Computed values

compound; space group; functional; lowest optical phonon at the zone centre (negative if imaginary) [cm⁻¹]
GaSeBr; P2_1/m; HSE06+D3; 40.83
titanium oxide Ti4O; Pm-3m; HSE06; 175.8